First-principles data

When Hf2TaNb2C5 (space group C2/m) is calculated with DFT (PBEsol), the conventional cell volume is 228.5 Å³ and the number of atoms in the cell is 20.
When K2TeI6 (space group Fm-3m) is calculated with r2SCAN+D3(BJ)-ATM, the conventional cell volume (Z = 4) is 1553 Å³.
When BaFe4B4 (space group P4_2/n) is calculated with DFT (PBEsol), the conventional cell volume is 195.3 Å³ and the number of formula units Z is 2.
We ran MACE-MPA-0 (machine-learned potential) on Ti2HfSb (space group P4/mmm) and found that its conventional cell volume is 77.56 Å³ and its number of formula units Z is 1.
We ran r2SCAN meta-GGA on Cs4Se2Te3S (space group P1) and found that its conventional cell volume is 435.1 Å³ and its number of formula units Z is 1.
When W3AlMo2N6 (space group Cm) is calculated with PET-OMat-S (machine-learned potential), the conventional cell volume (24 atoms) is 240.1 Å³.
We ran r2SCAN meta-GGA on La2Ir4As3P (space group P-4m2) and found that its conventional cell volume is 183.0 Å³ and its number of formula units Z is 1.
We ran r2SCAN meta-GGA on TaNb2Ti2N5 (space group P3m1) and found that its conventional cell volume (Z = 1) is 103.9 Å³.
When KLi2BaBi2Te2 (space group P4mm) is calculated with r2SCAN+rVV10, the conventional cell volume is 257.0 Å³ and the number of formula units Z is 1.
We ran r2SCAN+SOC on ScZr4 (space group I4/m) and found that its conventional cell volume is 233.9 Å³, its number of formula units Z is 2 and its volume per atom is 23.39 Å³.
When Al4Si33C36 (space group P3m1) is calculated with r2SCAN meta-GGA, the conventional cell volume is 762.1 Å³ and the number of formula units Z is 1.
We ran DFT (PBEsol) on TiW (space group Pm-3m) and found that its conventional cell volume is 31.17 Å³ and its number of formula units Z is 1.
When MnFe3Ni2Ge2 (space group Fmmm) is calculated with DFT (PBEsol), the conventional cell volume is 366.4 Å³ and the number of atoms in the cell is 32.
We ran SevenNet-0 (machine-learned potential) on BaSrLa2Ti4O12 (space group I4/mmm) and found that its conventional cell volume is 503.3 Å³, its number of atoms in the cell is 40 and its volume per atom is 12.58 Å³.
When Sr3AsClBr2 (space group P4/mmm) is calculated with MACE-MPA-0 (machine-learned potential), the conventional cell volume (7 atoms) is 243.7 Å³ and the volume per atom is 34.82 Å³.
We ran r2SCAN meta-GGA on ordered SrGa1.5Al2.5 (space group Ibam) and found that its conventional cell volume is 856.4 Å³ and its number of atoms in the cell is 40.